hybrid DFT (HSE06) predicts that Be$_2$SnGeAs$_4$ (space group I-4) ((001) plane strained biaxially by +1%) has a lattice strain Δd/d$_0$ of the (001) planes of -0.739 %.
hybrid DFT (HSE06) gives alpha-Zn3P2 (space group P42/nmc) (-3% biaxial strain in the (001) plane) a lattice strain Δd/d$_0$ of the (001) planes of 2.871 %.